We ran HSE06+BSE on CsBrF2 (space group R-3m) (-0.75% biaxial strain in the (0001) plane) and found that its binding energy of the lowest direct exciton is 3.057 eV and its energy of the lowest bright exciton is 3.599 eV. When Lu₂C₂N₄O (space group C2/c) (ε_biax = -1.5% in the (001) plane) is calculated with HSE06+BSE (remark: doubtful), the binding energy of the lowest direct exciton is 0.606 eV and the refractive index at 589 nm with excitons is 2.246. When NaZrPO₅ (space group C2/c) is calculated with HSE06+BSE, the binding energy of the lowest direct exciton is 1.439 eV, the energy of the lowest bright exciton is 4.877 eV, the onset of strong absorption (10 per μm) is 4.737 eV, the reflectance at 589 nm is 9.748 % and the refractive index at 589 nm is 1.908. We ran HSE06+BSE on a Ba₂Se₃(010) slab (space group P-1) (film 4.9 angstroms in thickness) and found that its binding energy of the lowest direct exciton is 1.534 eV and its energy of the lowest bright exciton is 1.816 eV. We ran HSE06+BSE on MnSn3O8 (space group R-3m) (on the lattice of MnPt3O8) and found that its binding energy of the lowest direct exciton is 1.351 eV and its energy of the lowest bright exciton is 2.424 eV. We ran HSE06+BSE on alpha-cristobalite GeO2 (space group P41212) (+2% uniaxial strain along [100], other dimensions held) and found that its binding energy of the lowest direct exciton is 1.022 eV and its refractive index at 589 nm with excitons is 1.735. Measurements on unstrained GeO2 (amorphous) find a refractive index of 1.603 (at 656 nm). When a 2D slab of SrH₂S₂ (space group P-3m1) (1-layer) is calculated with HSE06+BSE, the binding energy of the lowest direct exciton is 1.878 eV and the energy of the lowest bright exciton is 3.048 eV. We ran HSE06+BSE on FrLi₃S₂ (space group P-3m1) (ε_biax = +1% in the (10-10) plane) and found that its binding energy of the lowest direct exciton is 0.936 eV and its refractive index at 589 nm with excitons is 2.106.